formula	symmetry	theory	lowest ω_opt(Γ) (< 0 if imaginary) [cm-1]
Cd4Ni3	R-3m	MACE-MPA-0 (machine-learned potential)	57.39
Ca3Hf2PbO9	P-3m1	PBEsol0	-217.1